{"compound": "CsRb₂BF₆", "space_group": "No. 115", "method": "the learned potential PET-MAD", "energy above the crystal of the most stable alternative structure found, with both relaxed and evaluated by a machine-learned potential [meV atom⁻¹]": -55}
{"compound": "calcium hexafluorotitanate", "space_group": "No. 148", "method": "r2SCAN+U", "computed minimum direct energy gap [eV]": 5.57}
{"compound": "SrBi4Te3", "space_group": "Pm-3m", "method": "DFT (r2SCAN)", "magnetic moment [Bohr magnetons per atom]": 0.00}
{"compound": "SnInRh", "space_group": "No. 216", "method": "PBEsol with the coupling to phonons", "γ [mJ/(mol K²)]": 5.65}
{"compound": "zinc aluminum telluride", "space_group": "No. 25", "method": "r2SCAN+rVV10", "density [g/cm^3]": 4.87, "cohesive energy [eV per atom]": 3.25, "measured": "ZnAl2Te4 (phase not stated): density 4.955 g/cm³ (x-ray density)"}
{"compound": "GaGe₃HTe₄", "space_group": "No. 156", "method": "r2SCAN+D4", "density [g/cm^3]": 5.46, "decomposition energy (negative if stable) [meV atom⁻¹]": 78}
{"compound": "HgCs₂O₂", "space_group": "No. 139", "method": "DFT (r2SCAN)", "dn_avg/dP [10⁻³ per GPa]": 23.10, "highest photoelastic stress coefficient [per TPa]": 27.22, "highest AO figure of merit for longitudinal acoustic waves [10⁻¹⁵ s³/kg]": 31.9}
{"compound": "Hf₂ScB₆", "space_group": "No. 194", "method": "DFT (r2SCAN)", "average volume per atom [A^3/atom]": 9.9}
{"compound": "ordered ZnS₀.₅Se₀.₅", "space_group": "No. 115", "system": "-1% biaxial strain in the (001) plane", "method": "r2SCAN+rVV10", "elastic strain energy [meV atom⁻¹]": 1.450, "mean biaxial stress (tension positive) [GPa]": -1.007}
{"compound": "monoclinic PdBi₂", "method": "DFT-PBE", "closest atom–atom distance [angstrom]": 2.883}
{"compound": "Nb₃AsSe₃", "space_group": "No. 176", "method": "r2SCAN+rVV10", "density [g/cm^3]": 6.52, "decomposition energy (negative if stable) [meV atom⁻¹]": 15, "cohesive energy [eV per atom]": 5.46, "total density of states (TDOS) at EF [per eV per atom]": 0.52}
{"compound": "rocksalt calcium selenide", "system": "at 1.5 GPa", "method": "DFT (r2SCAN)", "me* [m_e]": 0.39}
{"compound": "ZrHf₂C₂N", "space_group": "No. 164", "method": "DFT (r2SCAN)", "density of states N(E) averaged over approximately EF ± 0.2 eV [states/eV per atom]": 0.154, "isotropic shear modulus μ (Hill approximation) [GPa]": 192.2, "Young's modulus (Voigt–Reuss–Hill average) [GPa]": 458.6, "C11 [GPa]": 508.5, "C12 [GPa]": 122.5, "C13 [GPa]": 120.7}
{"compound": "Cu3Mn3O8", "space_group": "R-3m", "method": "DFT (r2SCAN)", "average volume per atom [A^3/atom]": 10.1}
{"compound": "MgErF₅", "space_group": "No. 11", "method": "DFT (r2SCAN)", "remark": "4f moments left out", "magnetic moment [Bohr magnetons per atom]": 0.00}
{"compound": "magnesium oxide", "method": "GW (G0W0@PBE)", "computed smallest valence-to-conduction band gap at the same k-point [eV]": 7.213, "measured": "band gap 7.8 eV (rock-salt, approximate)"}